formula & symmetry & theory & remark & result \\
\hline
Mg$_3$PbSe$_4$ & Pmmm & HSE06 hybrid DFT & - & unit cell volume (8 atoms) 183.8 Å³; volume per atom 22.98 Å³ \\
CuHg$_2$InSe$_4$ & I-42m & HSE06 hybrid DFT & - & unit cell volume (16 atoms) 433.4 Å³ \\
GeSiO$_4$ & I-4 & rigid-ion Morse (force field) & doubtful & unit cell volume (12 atoms) 226.3 Å³; volume per atom 18.86 Å³ \\
WO$_3$ & P-42$_1$m & HISS & - & unit cell volume 218.2 Å³; number of formula units Z 4; volume per atom 13.64 Å³ \\
Hf$_2$ZrRh$_4$Si$_4$ & Immm & r2SCAN meta-GGA & - & unit cell volume 339.7 Å³; number of atoms in the cell 22 \\
MgPt$_3$O$_8$ & R-3m & MACE-MPA-0+D3(BJ) (machine-learned potential) & - & unit cell volume (hexagonal axes) 415.0 Å³; number of formula units Z 3; volume per atom 11.53 Å³ \\
Y$_5$Bi$_4$Sb & I4/m & r²SCAN+rVV10 & - & unit cell volume (20 atoms) 616.6 Å³ \\
Cs$_2$Te$_3$ & Cmc2$_1$ & PET-OMat-S (machine-learned potential) & - & unit cell volume 966.4 Å³; number of formula units Z 4; volume per atom 48.32 Å³ \\